Calculated properties

| Formula | Space group | Theory | Remark | Magnetic moment [μB/formula unit] |
|---|---|---|---|---|
| RuOF | P3m1 | hybrid DFT (HSE06) | another spin order may be lower | 1.00 |
| CaMgF$_{4}$ | P2/c | DFT (r2SCAN) | - | 0.00 |
| Be$_{5}$Sb$_{2}$Te$_{4}$ | Pnma | r²SCAN+rVV10 | - | 0.00 |
| MnW$_{2}$Si | Fm$\bar{3}$m | DFT (PBE) | not the ground state | 1.53 |